Computed values

| Compound | Space group | Method | Energy relative to the P-62m structure [meV/atom] |
|---|---|---|---|
| Ca₂In | Cmcm | r²SCAN | 96.66 |